First-principles data

With PBE0, we obtain for RbCoF3 (Pm-3m) a formation energy from the elements of -2.70 eV per atom.
Calculations on the manganese osmium silicide Mn2OsSi (F-43m, no. 216) with PET-OMat-S (machine-learned potential) (remark: not the ground state) yield a formation energy from the elements of -0.33 eV per atom.
With r²SCAN+rVV10, we obtain for the cesium indium oxide CsInO (Cmce, no. 64) a formation energy from the elements of -1.31 eV per atom.
Calculations on AlInB2P4 (Pmm2, no. 25) with PBEsol+D3 (remark: doubtful: it includes the strain energy of another functional's geometry) yield a formation energy from the elements of -0.12 eV per atom.
With r²SCAN+D4, we obtain for LuRb3BrCl5 (P1, no. 1) (remark: doubtful: it includes the strain energy of another functional's geometry) a formation energy from the elements of -2.42 eV per atom.
With GGA-PBEsol, we obtain for the Hf-Ir-Pd compound Hf5Ir4Pd (P4/mmm, no. 123) a formation energy from the elements of -0.85 eV per atom.
Calculations on the tantalum aluminum carbide TaAlC2 (R-3m, no. 166) with GGA-PBEsol yield a formation energy from the elements of -0.14 eV per atom.
With SevenNet-0+D3(BJ) (machine-learned potential), we obtain for a two-dimensional structure of Mo4WS5Se5 (Cm, no. 8) (1 ML) a formation energy from the elements of -0.78 eV per atom.
With r²SCAN+SOC, we obtain for the palladium gold bismuth antimonide Pd3AuBi2Sb6 (R-3, no. 148) (remark: doubtful: it includes the strain energy of another functional's geometry) a formation energy from the elements of -0.23 eV per atom.
With MACE-MPA-0 (machine-learned potential), we obtain for Ge6STe5 (C2/m) a formation energy from the elements of -0.10 eV per atom.
With LDA, we obtain for VPd5Cu4 (P4/mmm) (remark: doubtful: it includes the strain energy of another functional's geometry) a formation energy from the elements of -0.09 eV per atom.
With r²SCAN, we obtain for the copper mercury chloride Cu2HgCl4 (P-42m, no. 111) a formation energy from the elements of -0.64 eV per atom.
With r²SCAN, we obtain for the titanium gallium nitride Ti10Ga6N (P-31m, no. 162) a formation energy from the elements of -0.71 eV per atom.
With r²SCAN+rVV10, corrected for spin-orbit coupling, we obtain for K2Sn2S5 (C2/c) a formation energy from the elements of -0.93 eV per atom.
With r²SCAN, we obtain for a disordered solid solution of Pt3In0.75Zn0.25 (Pm-3m, no. 221) a formation energy from the elements of -0.41 eV per atom.
With GGA-PBEsol, we obtain for the Sc-Pd-Ga compound ScPd2Ga2 (P-3m1, no. 164) a formation energy from the elements of -0.72 eV per atom.
Calculations on GeNb2O5 (P-1) with r²SCAN yield a formation energy from the elements of -2.45 eV per atom.
Calculations on the scandium hafnium nitride Sc4HfN5 (I4/m, no. 87) with r²SCAN yield a formation energy from the elements of -2.20 eV per atom.
With r²SCAN, we obtain for the La-Cu-In compound La3Cu4In2 (C2/m, no. 12) a formation energy from the elements of -0.33 eV per atom.
Calculations on SnZnSeTe (P3m1, no. 156) with LDA (remark: doubtful: it includes the strain energy of another functional's geometry) yield a formation energy from the elements of -0.28 eV per atom.
Calculations on the Ti-V-Mo compound TiV4Mo (F-43m, no. 216) with r²SCAN yield a formation energy from the elements of 0.00 eV per atom.
Calculations on C12H12BF2N3O (P-1, no. 2) with r²SCAN+rVV10 yield a formation energy from the elements of -0.43 eV per atom.
Calculations on the strontium rhodium boride SrRh2B2 (Fddd, no. 70) with r²SCAN yield a formation energy from the elements of -0.65 eV per atom.
Calculations on the calcium gallium nitride CaGaN (P4/nmm, no. 129) with LDA yield a formation energy from the elements of -0.92 eV per atom.
Calculations on the Mn-Fe compound Mn4Fe3 (P1, no. 1) with r²SCAN yield a formation energy from the elements of 0.15 eV per atom.
Calculations on YInGa2N4 (I-4) with PET-MAD-S 1.6 (machine-learned potential) yield a formation energy from the elements of -0.72 eV per atom.
Calculations on CaPd3In6 (P21/m) with r²SCAN yield a formation energy from the elements of -0.51 eV per atom.
With r²SCAN, we obtain for Ti5O2 (C2/m) a formation energy from the elements of -1.71 eV per atom.
With r²SCAN, we obtain for AgBSe2 (Cc, no. 9) a formation energy from the elements of -0.11 eV per atom.
With r²SCAN, we obtain for Mg2TeS5 (C2/c) a formation energy from the elements of -0.67 eV per atom.
Calculations on the magnesium nickel phosphide MgNi3P2 (C2/m, no. 12) with r²SCAN yield a formation energy from the elements of -0.61 eV per atom.
With optB88-vdW, we obtain for the Sc-Cu-Au compound Sc3CuAu (P2/m, no. 10) (remark: doubtful: it includes the strain energy of another functional's geometry) a formation energy from the elements of -0.36 eV per atom.